r²SCAN run on tetragonal GeMnNa2S4 [I-4] finished: magnetic moment per atom = 0.0 μ_B/atom
HSEsol run on Ag16Cd7PdGe8S32 [P1] finished: ΔEf = -0.4 eV per atom